Calculated properties

LiAlGe2P4 (I-4, #82) by DFT (r2SCAN) -> volume of the conventional unit cell 322.9 Å³, number of formula units Z 2
CaTiMn4Si4 (C2/m, #12) by PET-OMat-S (machine-learned potential) -> volume of the conventional unit cell (20 atoms) 294.9 Å³
Ti2GaSi (P63/mmc) by PET-OMAD-S (machine-learned potential) -> volume of the conventional unit cell 131.8 Å³, number of atoms in the cell 8
Zr3TiRh4 (P4/mmm) by DFT (PBEsol) -> volume of the conventional unit cell 131.7 Å³, number of formula units Z 1
HeZr8C4 (R-3m, #166) by DFT (r2SCAN) -> volume of the conventional unit cell (hexagonal axes, 39 atoms) 638.4 Å³
titania-II (Pbcn, #60) by Buckingham (force field) -> volume of the conventional unit cell 120.1 Å³, number of formula units Z 4
Ta2WSi2 (P4/mbm, #127) by mBEEF -> volume of the conventional unit cell 147.7 Å³, number of atoms in the cell 10, volume per atom 14.77 Å³
ThS (thorium monosulfide) (Fm-3m, #225) by DFT (r2SCAN) -> volume of the conventional unit cell 187.4 Å³, number of formula units Z 4, volume per atom 23.43 Å³
Y2O3 (yttria) (R-3c, #167) by PET-OMAD-S (machine-learned potential) -> volume of the conventional unit cell (hexagonal axes) 427.7 Å³, number of formula units Z 6, volume per atom 14.26 Å³
TaMoCo5Pt (P1) by PET-OMat-S (machine-learned potential) -> volume of the conventional unit cell (Z = 3) 299.1 Å³
PdNi4Ag (F-43m, #216) by EAM (force field) -> volume of the conventional unit cell (Z = 4) 310.8 Å³, volume per atom 12.95 Å³
Ru3Pt (Imm2, #44) by PET-MAD-S 1.6 (machine-learned potential) -> volume of the conventional unit cell (8 atoms) 111.4 Å³
PbHfO4 (P2/c, #13) by DFT (r2SCAN) -> volume of the conventional unit cell (Z = 2) 156.0 Å³
Heusler Co2MnSi (Fm-3m, #225) by DFT (PBEsol) -> volume of the conventional unit cell (16 atoms) 171.9 Å³
C10H2F2O2S2 (C2/c) by rVV10 -> volume of the conventional unit cell 1846 Å³, number of formula units Z 8, volume per atom 12.82 Å³
Ba4AsH5 (C2/m, #12) by r2SCAN+rVV10 -> volume of the conventional unit cell (Z = 2) 493.2 Å³, volume per atom 24.66 Å³